Within r²SCAN with HSE06 band edges, N vacancy in γ-Si3N4 in Fd-3m (in the growth that favours it most) is found to have a defect formation energy at mid-gap of 2.10 eV.
glassy Ga₈Te₈₀S₁₂ (at.%) was studied in r²SCAN+rVV10 (remark: a learned potential made the glass; the alloy has partly unmixed; this method failed its lab check; its conductivities tend to be low), where its harmonic (Allen-Feldman) thermal conductivity at 100 K equals 0.130 W m-1 K-1, its harmonic (Allen-Feldman) thermal conductivity at 150 K equals 0.135 W m-1 K-1, its harmonic (Allen-Feldman) thermal conductivity at 200 K equals 0.137 W m-1 K-1, its harmonic (Allen-Feldman) thermal conductivity at 250 K equals 0.138 W m-1 K-1, its harmonic (Allen-Feldman) thermal conductivity at 400 K equals 0.139 W m-1 K-1 and its harmonic (Allen-Feldman) thermal conductivity at 500 K equals 0.139 W m-1 K-1.
Within r2SCAN, rhombohedral YRh₃ in R3̄m, no. 166 is found to have a density of states at the Fermi energy of 0.91 per eV per atom.
Free holes in tetragonal Pb₃Ti₂O₇ in I4/mmm, no. 139 was studied in r²SCAN + spin-orbit coupling, where its peak τ-scaled power factor σS²/τ at 300 K equals 11 ×10¹⁰ W/(m K² s) and its peak τ-scaled power factor σS²/τ at 600 K equals 22 ×10¹⁰ W/(m K² s).
V2MnRu in Fm-3m was studied in r2SCAN, where its vanadium site moment equals -1.49 μB, its manganese site moment equals 2.89 μB and its ruthenium site moment equals 0.60 μB.
ZnGeN₂(100) grown on AlInN₂(010) [wurtzite (10-10)] was studied in r²SCAN+rVV10, where its work of separation (WoS) equals 3.60 J/m², its shortest interfacial contact distance equals 1.91 Å and its interface dipole potential equals 0.682 eV.
Within PBEsol, tetragonal Zr₂CoPtCu₂Ga₂ in P4̄m2, no. 115 is found to have a formation enthalpy of -0.50 eV per atom.
Within r²SCAN+U, triclinic TlMn(SO₄)₂ in P1̄, no. 2 is found to have a density-of-states mass of conduction electrons of 12 m₀, an effective conduction band density of states (300 K) of 1.1e+21 cm⁻³, an energy separation to the next conduction band of the same spin of 2.21 eV, a hole effective mass of 6.2 m₀, a DOS effective mass m*_DOS (holes) of 6.7 m₀ and an effective valence band density of states (300 K) of 4.4e+20 cm⁻³.
Within r2SCAN, orthorhombic Zr₅Ga₂Sb₂ in Cmce, no. 64 is found to have an occupation n_4d per Zr atom of 3.1, a normalized first moment of the occupied Zr 4d projected density of states about E_F of -1.77 eV, an occupation n_4s per Ga atom of 1.1, a normalized first moment of the occupied Ga 4s projected density of states about E_F of -6.63 eV, an occupation n_4p per Ga atom of 2.5 and a normalized first moment of the occupied Ga 4p projected density of states about E_F of -2.15 eV.
orthorhombic Rh₃Ge₂ in Cmcm, no. 63 was studied in r2SCAN, where its volume per atom equals 14.6 Å3/atom.
Ba2MnN3 in P-1 (on the lattice of Ca2MnN3) was studied in PBEsol+DMFT, where its largest lasting magnetic moment of any d shell in the paramagnetic regime equals 0.248 μB, its highest instantaneous on-site magnetic moment of the d electrons equals 1.805 μB and its m*/m_band equals 1.245.
a film of Pd(001) on Sr-ended SrHfO₃(101) was studied in r²SCAN+rVV10, where its separation between the metal and substrate slabs equals 2.34 Å.